Simulation summary

Crystal; Space group; Theory; Result
BaFeCu2As2; #63; DFT (PBE); "cell volume (24 atoms) 469.0 Å³; volume per atom 19.54 Å³"
wurtzite-derived ZnTiN2; -; HSE06 hybrid DFT; conventional cell volume (Z = 4) 191.8 Å³
Li2NbPO6; #146; SevenNet-l3i5 (machine-learned potential); cell volume (hexagonal axes, Z = 3) 299.9 Å³
MgCuO2; R-3m; PET-OMat-S (machine-learned potential); "unit cell volume (hexagonal axes) 116.4 Å³; number of atoms in the cell 12"
MnGe; P6/mmm; r2SCAN meta-GGA; unit-cell volume (6 atoms) 91.32 Å³
Ti2ZrC; #194; DFT (PBEsol); cell volume V (Z = 2) 121.2 Å³
InGa3Sb4; #215; PET-MAD-S 1.6+D3(BJ) (machine-learned potential); "unit cell volume 239.3 Å³; number of formula units Z 1"
Na2CaIrO4; P2/m; r2SCAN meta-GGA; "cell volume 95.76 Å³; number of formula units Z 1; volume per atom 11.97 Å³"
Hf2ZrTi3N6; #12; DFT-LDA; "unit cell volume 246.0 Å³; number of atoms in the cell 24"
BaRa2In3Si3H3; #146; r2SCAN meta-GGA; "volume of the unit cell (hexagonal axes) 878.2 Å³; number of formula units Z 3"
Ti2GaSi; #109; r2SCAN meta-GGA; "unit-cell volume 249.0 Å³; number of atoms in the cell 16"
Li2PdGeO4; Pnnm; r2SCAN meta-GGA; cell volume (16 atoms) 152.5 Å³
zinc blende SiGe; #216; SevenNet-0 (machine-learned potential); "cell volume 175.3 Å³; number of formula units Z 4"
Ba2P2S6; #14; r2SCAN+rVV10; unit cell volume (Z = 2) 510.0 Å³
MgZn4Se2Te3; #160; DFT (PBEsol); "cell volume V (hexagonal axes) 795.2 Å³; number of atoms in the cell 30; volume per atom 26.51 Å³"
zinc-blende HfC; F-43m; DFT (PBEsol); cell volume V (8 atoms) 124.6 Å³
NiAuAgIn2; #156; r2SCAN meta-GGA; volume of the unit cell (Z = 1) 95.00 Å³
MgZn3O2S2; #5; DFT-LDA; "volume of the conventional unit cell 241.0 Å³; number of formula units Z 2"
scheelite-type BaMoO4; #88; r2SCAN meta-GGA; "unit cell volume 402.2 Å³; number of atoms in the cell 24"
CoAgNi4Ga2; #139; HSE06 hybrid DFT; "conventional cell volume 197.1 Å³; number of formula units Z 2"
RuBe3; #14; r2SCAN meta-GGA; unit cell volume (16 atoms) 143.7 Å³
BaBeGeO4; #159; r2SCAN meta-GGA; "unit cell volume (Z = 2) 193.6 Å³; volume per atom 13.83 Å³"
4H-SnS2; P63mc; r2SCAN+D3(BJ); "volume of the unit cell (6 atoms) 137.9 Å³; volume per atom 22.99 Å³"
Ba8PtAg2Au; #10; r2SCAN meta-GGA; "volume of the unit cell (12 atoms) 589.7 Å³; volume per atom 49.14 Å³"
Zr4ZnSn; #97; PET-OMat-S (machine-learned potential); cell volume V (Z = 2) 260.8 Å³
Na3As; #194; PET-OMAD-S (machine-learned potential); unit cell volume (Z = 2) 199.0 Å³
Ba2ZnV2O8; P21/c; rev-vdW-DF2; "cell volume V 786.8 Å³; number of formula units Z 4"
Mg8Nb7O23(SO4)N; #6; r2SCANh; unit-cell volume (Z = 1) 581.2 Å³
kesterite-type Cu2ZnSnSe4; -; DFT (PBEsol); "cell volume 368.2 Å³; number of formula units Z 2"
InAlO3; R3c; DFT (PBEsol); "unit cell volume (hexagonal axes) 307.6 Å³; number of formula units Z 6"
hexagonal antiperovskite NaBa3N; -; r2SCAN+rVV10; "unit-cell volume 426.8 Å³; number of formula units Z 2"
MgCuSn2; #63; r2SCAN meta-GGA; "volume of the conventional unit cell 340.3 Å³; number of atoms in the cell 16; volume per atom 21.27 Å³"